DFT results

1. Cs3CoBr5 (space group I4/mcm, tetragonal): r2SCAN+U+rVV10 (remark: without LO-TO splitting) highest phonon wavenumber at q = 0 (without LO–TO splitting) 246 cm-1
2. Rb4UNp3S8 (space group R-3m, rhombohedral): r2SCAN+rVV10 ΔH_f -1.9 eV per atom